## TiZrSr₂O₆ (#38)
DFT-PBEsol results
remark: doubtful
m_h* (harmonic average over directions): 1.313 m_0

## AlInCu₂Te₄ (#82), +2.4% [110] uniaxial strain
DFT-PBEsol results
m_h* (harmonic average over directions): 0.149 m_0
energy difference ΔE with respect to the unstrained lattice: 3.013 meV/atom
uniaxial stress σ (positive in tension): 1.468 GPa

## CdMgSe₂ (#156), in the unit cell of MgZnSe₂
GLLB-SC results
m_h* (harmonic average over directions): 0.459 m_0

## rocksalt strontium monotelluride
DFT-PBEsol results
m_h* (harmonic average over directions): 0.323 m_0